Q: What does r²SCAN+rVV10 give for FeVSe4 (P2_1/m, No. 11)?
A: The volume is 20 Å³ per atom.

Q: What does r²SCAN give for Yb2Pd3Ir (R-3m, No. 166) (remark: doubtful: two programs disagree under PBEsol)?
A: The mean distance to the nearest neighbour is 2.806 Å, the lattice constant a is 5.314 Å, the lattice constant c is 13.07 Å, the mean distance from Ir to its 6 nearest neighbours is 2.665 Å and the mean distance from Pd to its 6 nearest neighbours is 2.659 Å.

Q: What does r²SCAN give for NaBaNiH3 (P6_3/mmc, No. 194)?
A: The computed least direct gap is 1.62 eV.

Task: estimate the r²SCAN result for AgCuSe (Cm).
Answer: mean Bader charge (Ag) 0.28 e, mean Bader charge (Cu) 0.31 e and mean Bader charge (Se) -0.59 e

Task: estimate the r²SCAN+SOC result for conduction electrons in CaAg2PdF6 (C2/m, No. 12) (remark: The undoped crystal's own electrons and holes change the coefficient by 10 μV/K or more up to 10¹⁸ per cm³ at 900 K, and the second set's often at heavier doping and lower temperature too. Those values hang on the gap, and on giving electrons and holes the same relaxation time. r2SCAN usually makes a gap too narrow. HSE06 gives these bands a gap of 3.35 eV; The electrons are so heavy that they may hop rather than move in bands, which the calculation assumes).
Answer: Seebeck coefficient at 300 K (doping 1e+18 per cm³) -814 μV/K, Seebeck coefficient at 300 K (doping 1e+19 per cm³) -616 μV/K, Seebeck coefficient at 300 K (doping 1e+20 per cm³) -417 μV/K and Seebeck coefficient at 300 K (doping 1e+21 per cm³) -217 μV/K

Task: estimate the r²SCAN shifted to the HSE06 gap result for calcium tetrafluoroborate (C2/c, No. 15).
Answer: refractive index at long wavelengths 1.29, electronic permittivity 1.67, refractive index at 589 nm 1.30, birefringence at long wavelengths 0.012, birefringence at 589 nm 0.012 and Abbe number 140
When Ca(BF4)2 (Pbca) is measured, the refractive index is 1.36 (single crystal, at 589 nm, middle principal value) and the size of the birefringence is 0.002 (single crystal, at 589 nm).

Q: What does r²SCAN give for Ba8Bi10O27 (R-3, No. 148)?
A: The shear modulus is 45.5 GPa, the Young's modulus is 119 GPa, the Poisson ratio is 0.31, the density is 8.02 g/cm³ and the hydrostatic bulk modulus is 102 GPa.

Q: What does r²SCAN+rVV10 with HSE06 band edges give for fcc Co(111) deposited on hexagonal BaAgSb(0001) (remark: this method failed a lab check: a barrier's change between two metals on one substrate)?
A: The electron barrier is 0.835 eV and the hole barrier is -0.480 eV.

Q: What does r²SCAN+SOC give for p-type transport in LiMg2Tl (Fm-3m, No. 225) (remark: The undoped crystal's own electrons and holes change the coefficient by 10 μV/K or more up to 10²¹ per cm³ at 300 K, up to 10²¹ at 600 K and up to 10²¹ at 900 K, and the second set's often at heavier doping and lower temperature too. Those values, of which some even have their sign reversed, hang on the overlap, and on giving electrons and holes the same relaxation time. r2SCAN can close a real gap. HSE06 gives these bands no gap)?
A: The Seebeck coefficient at 300 K (doping 1e+18 per cm³) is -5 μV/K, the Seebeck coefficient at 300 K (doping 1e+19 per cm³) is -5 μV/K, the Seebeck coefficient at 300 K (doping 1e+20 per cm³) is -4 μV/K and the Seebeck coefficient at 300 K (doping 1e+21 per cm³) is 0 μV/K.

Task: estimate the r²SCAN result for TiPtCu2 (P2_1/m, No. 11).
Answer: density 11.30 g/cm³, cohesive energy 5.01 eV/atom and states at Fermi level 0.661 per eV per atom

Q: What does GGA-PBEsol give for La3Te4 (I-43d, No. 220)?
A: The net magnetic moment is 0.0 μB per atom.

Q: What does r²SCAN+SOC give for conduction electrons in BaRu2Ge2 (Fddd, No. 70) (remark: The undoped crystal's own electrons and holes change the coefficient by 10 μV/K or more up to 10²¹ per cm³ at 300 K, up to 10²¹ at 600 K and up to 10²¹ at 900 K, and the second set's often at heavier doping and lower temperature too. Those values, of which some even have their sign reversed, hang on the overlap, and on giving electrons and holes the same relaxation time. HSE06 gives these bands no gap)?
A: The Seebeck coefficient at 600 K (doping 1e+18 per cm³) is 30 μV/K, the Seebeck coefficient at 600 K (doping 1e+19 per cm³) is 30 μV/K, the Seebeck coefficient at 600 K (doping 1e+20 per cm³) is 27 μV/K and the Seebeck coefficient at 600 K (doping 1e+21 per cm³) is -21 μV/K.

Task: estimate the r²SCAN result for Ni4Ta2O9 (P-3c1, No. 165).
Answer: shear modulus 75 GPa and Young's modulus 200 GPa

Task: estimate the r²SCAN result for Ba2CaB6O12 (R-3) (at 300 K).
Answer: cubic forces at classical thermal displacements percent of harmonic 13, four phonon percent of heat carrying phonons scattering 23 and tunnelling percent of conductivity 15

Q: What does r²SCAN give for sodium bisulphate (P2_1/c, No. 14)?
A: The shear modulus is 15.6 GPa, the Young's modulus is 40.1 GPa, the Poisson ratio is 0.28, the density is 2.42 g/cm³, the hydrostatic bulk modulus is 30.9 GPa and the universal anisotropy index is 0.66.
Measurements on NaHSO4 (triclinic, P-1) find a density of 2.435 g/cm³.

Q: What does r²SCAN+rVV10 give for NaI2 (C2/c, No. 15)?
A: The states at the Fermi level is 0.16 per eV per atom.